{"formula": "Mo5O12", "sg": "Pbcn", "xc": "a learned potential, harmonic, on a structure that the potential relaxed and DFT didn't", "upper-to-lower edge frequency ratio of the lowest phonon band gap (machine-learning potential, 1 if no gap)": 1.04, "MLIP zero-point energy E_ZPE [meV/atom]": 71.2, "harmonic lattice entropy at 298 K from ML force field phonons [J/(mol K)]": 362}
{"formula": "ScTi2N3", "sg": "P-3m1", "case": "element: Ti", "xc": "a learned potential, harmonic, on a structure that the potential relaxed and DFT didn't", "upper-to-lower edge frequency ratio of the lowest phonon band gap (machine-learning potential, 1 if no gap)": 1.16, "MLIP zero-point energy E_ZPE [meV/atom]": 76.9, "harmonic lattice entropy at 298 K from ML force field phonons [J/(mol K)]": 82.8, "MLIP-predicted mean titanium phonon frequency [cm-1]": 274, "rms displacement of Ti along one axis at 298 K from a machine-learned potential [Å]": 0.054}
{"formula": "SmCoSi2", "sg": "Cmcm", "xc": "a learned potential, harmonic, on a structure that the potential relaxed and DFT didn't", "upper-to-lower edge frequency ratio of the lowest phonon band gap (machine-learning potential, 1 if no gap)": 1, "MLIP zero-point energy E_ZPE [meV/atom]": 40.6, "harmonic lattice entropy at 298 K from ML force field phonons [J/(mol K)]": 113.6}
{"formula": "Zr4C3Bi", "sg": "P63/mmc", "xc": "a learned potential, harmonic, on a structure that the potential relaxed and DFT didn't", "upper-to-lower edge frequency ratio of the lowest phonon band gap (machine-learning potential, 1 if no gap)": 1.45, "MLIP zero-point energy E_ZPE [meV/atom]": 58.0, "harmonic lattice entropy at 298 K from ML force field phonons [J/(mol K)]": 179.2}
{"formula": "GeTaWS7", "sg": "P2/m", "xc": "PET-MAD, harmonic, on a structure that the potential relaxed and DFT didn't", "upper-to-lower edge frequency ratio of the lowest phonon band gap (machine-learning potential, 1 if no gap)": 1, "MLIP zero-point energy E_ZPE [meV/atom]": 45.6, "harmonic lattice entropy at 298 K from ML force field phonons [J/(mol K)]": 263}
{"formula": "SrIr5Ge3", "sg": "P63/m", "xc": "PET-MAD, harmonic, on a structure that the potential relaxed and DFT didn't", "upper-to-lower edge frequency ratio of the lowest phonon band gap (machine-learning potential, 1 if no gap)": 1, "MLIP zero-point energy E_ZPE [meV/atom]": 27.8, "harmonic lattice entropy at 298 K from ML force field phonons [J/(mol K)]": 325.8}
{"formula": "Hf14ZrMoO32", "sg": "P1", "case": "element: Mo", "xc": "a learned potential, harmonic, on a structure that the potential relaxed and DFT didn't", "upper-to-lower edge frequency ratio of the lowest phonon band gap (machine-learning potential, 1 if no gap)": 1, "MLIP zero-point energy E_ZPE [meV/atom]": 70.4, "harmonic lattice entropy at 298 K from ML force field phonons [J/(mol K)]": 864, "MLIP-predicted mean molybdenum phonon frequency [cm-1]": 259, "rms displacement of Mo along one axis at 298 K from a machine-learned potential [Å]": 0.049}
{"formula": "Sr4CoN3", "sg": "C2/m", "xc": "PET-OMat, harmonic, on a structure that the potential relaxed and DFT didn't", "upper-to-lower edge frequency ratio of the lowest phonon band gap (machine-learning potential, 1 if no gap)": 1.11, "MLIP zero-point energy E_ZPE [meV/atom]": 38.8, "harmonic lattice entropy at 298 K from ML force field phonons [J/(mol K)]": 249.6}
{"formula": "Ca2Ga(CN2)2N", "sg": "Cm", "xc": "PET-MAD, harmonic, on a structure that the potential relaxed and DFT didn't", "upper-to-lower edge frequency ratio of the lowest phonon band gap (machine-learning potential, 1 if no gap)": 1.05, "MLIP zero-point energy E_ZPE [meV/atom]": 93.2, "harmonic lattice entropy at 298 K from ML force field phonons [J/(mol K)]": 178}
{"formula": "GdAlO3", "sg": "R-3c", "xc": "a learned potential, harmonic, on a structure that the potential relaxed and DFT didn't", "upper-to-lower edge frequency ratio of the lowest phonon band gap (machine-learning potential, 1 if no gap)": 1, "MLIP zero-point energy E_ZPE [meV/atom]": 73.4, "harmonic lattice entropy at 298 K from ML force field phonons [J/(mol K)]": 88.5}
{"formula": "johachidolite (CaAlB3O7)", "xc": "a learned potential, harmonic, on a structure that the potential relaxed and DFT didn't", "upper-to-lower edge frequency ratio of the lowest phonon band gap (machine-learning potential, 1 if no gap)": 1, "MLIP zero-point energy E_ZPE [meV/atom]": 115.0, "harmonic lattice entropy at 298 K from ML force field phonons [J/(mol K)]": 119}
{"formula": "Pr2C2Te", "sg": "C2/c", "xc": "a learned potential, harmonic, on a structure that the potential relaxed and DFT didn't", "upper-to-lower edge frequency ratio of the lowest phonon band gap (machine-learning potential, 1 if no gap)": 1.79, "MLIP zero-point energy E_ZPE [meV/atom]": 52.6, "harmonic lattice entropy at 298 K from ML force field phonons [J/(mol K)]": 155.5}
{"formula": "Ni2Ir2S5", "sg": "I-4", "xc": "PET-OMat, harmonic, on a structure that the potential relaxed and DFT didn't", "upper-to-lower edge frequency ratio of the lowest phonon band gap (machine-learning potential, 1 if no gap)": 1.05, "MLIP zero-point energy E_ZPE [meV/atom]": 44.0, "harmonic lattice entropy at 298 K from ML force field phonons [J/(mol K)]": 237.6}
{"formula": "Ba7GdAlZrTi6O24", "sg": "R3m", "case": "element: Gd", "xc": "a learned potential, harmonic, on a structure that the potential relaxed and DFT didn't", "upper-to-lower edge frequency ratio of the lowest phonon band gap (machine-learning potential, 1 if no gap)": 1.07, "MLIP zero-point energy E_ZPE [meV/atom]": 61.0, "harmonic lattice entropy at 298 K from ML force field phonons [J/(mol K)]": 844, "MLIP-predicted mean gadolinium phonon frequency [cm-1]": 87, "rms displacement of Gd along one axis at 298 K from a machine-learned potential [Å]": 0.119}
{"formula": "YW4B", "sg": "Pmmn", "xc": "PET-MAD, harmonic, on a structure that the potential relaxed and DFT didn't", "upper-to-lower edge frequency ratio of the lowest phonon band gap (machine-learning potential, 1 if no gap)": 1.82, "MLIP zero-point energy E_ZPE [meV/atom]": 40.2, "harmonic lattice entropy at 298 K from ML force field phonons [J/(mol K)]": 183.6}
{"formula": "IrOs2Te6", "sg": "Pnma", "case": "element: Te", "xc": "a learned potential, harmonic, on a structure that the potential relaxed and DFT didn't", "upper-to-lower edge frequency ratio of the lowest phonon band gap (machine-learning potential, 1 if no gap)": 1, "MLIP zero-point energy E_ZPE [meV/atom]": 28.5, "harmonic lattice entropy at 298 K from ML force field phonons [J/(mol K)]": 312.3, "MLIP-predicted mean tellurium phonon frequency [cm-1]": 156, "rms displacement of Te along one axis at 298 K from a machine-learned potential [Å]": 0.064}
{"formula": "TiTc2Ru2Si3", "sg": "I-42d", "xc": "a learned potential, harmonic, on a structure that the potential relaxed and DFT didn't", "upper-to-lower edge frequency ratio of the lowest phonon band gap (machine-learning potential, 1 if no gap)": 1, "MLIP zero-point energy E_ZPE [meV/atom]": 44.1, "harmonic lattice entropy at 298 K from ML force field phonons [J/(mol K)]": 197.6}
{"formula": "HfZr2N4", "sg": "Pnma", "xc": "PET-MAD, harmonic, on a structure that the potential relaxed and DFT didn't", "upper-to-lower edge frequency ratio of the lowest phonon band gap (machine-learning potential, 1 if no gap)": 1, "MLIP zero-point energy E_ZPE [meV/atom]": 69.0, "harmonic lattice entropy at 298 K from ML force field phonons [J/(mol K)]": 131.6}
{"formula": "BaYNiO4", "sg": "Pnma", "xc": "PET-OMat, harmonic, on a structure that the potential relaxed and DFT didn't", "upper-to-lower edge frequency ratio of the lowest phonon band gap (machine-learning potential, 1 if no gap)": 1.08, "MLIP zero-point energy E_ZPE [meV/atom]": 48.8, "harmonic lattice entropy at 298 K from ML force field phonons [J/(mol K)]": 172.2}
{"formula": "Au2RuMoO6", "sg": "P3", "xc": "PET-OMat, harmonic, on a structure that the potential relaxed and DFT didn't", "upper-to-lower edge frequency ratio of the lowest phonon band gap (machine-learning potential, 1 if no gap)": 1.02, "MLIP zero-point energy E_ZPE [meV/atom]": 59.6, "harmonic lattice entropy at 298 K from ML force field phonons [J/(mol K)]": 247}
{"formula": "GdIn2O4", "sg": "Cm", "xc": "PET-OMat, harmonic, on a structure that the potential relaxed and DFT didn't", "upper-to-lower edge frequency ratio of the lowest phonon band gap (machine-learning potential, 1 if no gap)": 1, "MLIP zero-point energy E_ZPE [meV/atom]": 50.5, "harmonic lattice entropy at 298 K from ML force field phonons [J/(mol K)]": 177.8}
{"formula": "Cu3AlP2", "sg": "Pmm2", "xc": "PET-MAD, harmonic, on a structure that the potential relaxed and DFT didn't", "upper-to-lower edge frequency ratio of the lowest phonon band gap (machine-learning potential, 1 if no gap)": 1, "MLIP zero-point energy E_ZPE [meV/atom]": 40.7, "harmonic lattice entropy at 298 K from ML force field phonons [J/(mol K)]": 174.6}
{"formula": "Cu2HfO4", "sg": "I41/a", "xc": "PET-OMat, harmonic, on a structure that the potential relaxed and DFT didn't", "upper-to-lower edge frequency ratio of the lowest phonon band gap (machine-learning potential, 1 if no gap)": 1.27, "MLIP zero-point energy E_ZPE [meV/atom]": 59.8, "harmonic lattice entropy at 298 K from ML force field phonons [J/(mol K)]": 145.6}
{"formula": "BiAuO(SO4)", "sg": "P21/c", "xc": "PET-MAD, harmonic, on a structure that the potential relaxed and DFT didn't", "upper-to-lower edge frequency ratio of the lowest phonon band gap (machine-learning potential, 1 if no gap)": 1.04, "MLIP zero-point energy E_ZPE [meV/atom]": 73.7, "harmonic lattice entropy at 298 K from ML force field phonons [J/(mol K)]": 208.0}